1. trigonal AlGa3Se2S2 (P3m1): SevenNet-l3i5+D3(BJ) (machine-learned potential) cell volume 185.2 Å³, number of atoms in the cell 8, volume per atom 23.15 Å³
2. rhombohedral CmHf6N9 (R-3): r²SCAN unit cell volume (hexagonal axes, 48 atoms) 681.1 Å³
3. monoclinic ZnMg2Te3 (C2/m): r2SCAN+rVV10 cell volume 753.8 Å³, number of formula units Z 4
4. tetragonal LaPbN (P4/nmm): r²SCAN unit cell volume 157.5 Å³, number of formula units Z 2, volume per atom 26.26 Å³
5. tetragonal Ga6CoBa (P4/mmm): GGA-PBEsol unit cell volume (Z = 1) 151.2 Å³, volume per atom 18.90 Å³
6. Mg3Zn3Se4Te2 (P3m1): PET-OMAD-S (machine-learned potential) unit cell volume 314.7 Å³, number of atoms in the cell 12, volume per atom 26.22 Å³
7. Cs2SnCl2At2 (I4/mmm): r²SCAN cell volume (14 atoms) 618.5 Å³
8. monoclinic TlLiCl4 (C2/m): MACE-MPA-0+D3(BJ) (machine-learned potential) volume of the unit cell 293.0 Å³, number of atoms in the cell 12
9. Na3SrFe2(PO4)3 (C2/c): r2SCAN+U cell volume V 1023 Å³, number of formula units Z 4, volume per atom 12.18 Å³
10. monoclinic Na3Fr2I2Cl3 (Cm): HSE06 cell volume V 754.6 Å³, number of formula units Z 2
11. AlCo6P4 (P-6m2): PET-OMat-S (machine-learned potential) unit cell volume (11 atoms) 123.4 Å³
12. tetragonal Cu3Pt5 (P4/mmm): EAM (force field) cell volume V (Z = 1) 107.1 Å³, volume per atom 13.38 Å³
13. hexagonal Pb5GaMn6Zr (P-6m2): optPBE-vdW (remark: not the ground state) unit cell volume 242.3 Å³, number of formula units Z 1
14. FrBiN2 (Fd-3m): GGA-PBEsol cell volume V (32 atoms) 882.6 Å³
15. orthorhombic barium zinc oxysulfide (BaZnOS) (Cmcm): MACE-MPA-0 (machine-learned potential) unit-cell volume (16 atoms) 323.8 Å³
16. monoclinic CoAsO4 (P2/c): r2SCAN+U unit cell volume (12 atoms) 105.5 Å³, volume per atom 8.790 Å³
17. monoclinic NiCo2RuSi8 (Cm): GGA-PBEsol unit cell volume 315.7 Å³, number of formula units Z 2
18. trigonal TiSiC2 (P3m1): GGA-PBE volume of the unit cell 47.16 Å³, number of atoms in the cell 4
19. orthorhombic dicadmium stannate: r²SCAN cell volume V (14 atoms) 177.7 Å³, volume per atom 12.69 Å³
20. InGa3Sb4 (P-43m): PET-OMAD-S (machine-learned potential) unit cell volume 240.0 Å³, number of formula units Z 1
21. SiH2Br2 (C2/c): SevenNet-0+D3(BJ) (machine-learned potential) volume of the conventional unit cell (40 atoms) 895.5 Å³
22. rhombohedral BeHg3STe3 (R3m): r²SCAN volume of the unit cell (hexagonal axes) 715.8 Å³, number of atoms in the cell 24, volume per atom 29.83 Å³
23. trigonal titanium(IV) oxide (TiO2) (P3_121): SevenNet-l3i5 (machine-learned potential) conventional cell volume (Z = 3) 181.9 Å³
24. cubic HgTa3 (Pm-3m): RPBE unit cell volume (Z = 1) 75.31 Å³, volume per atom 18.83 Å³